PBEsol+DMFT predicts that tetragonal ZrFe4Si3 in P4/mmm has an electronic heat capacity coefficient γ of 8.096 mJ/(mol K²).